Calculated properties

Compound; Symmetry; Method; Elastic shear modulus [GPa]; Young's modulus (Y) [GPa]
B4Hf2NZr; R-3m; r2SCAN; 221; 515